Pd₂Sn₇Sr₃ in Cmmm by DFT (r2SCAN) => conventional cell volume (24 atoms) 649.9 Å³, volume per atom 27.08 Å³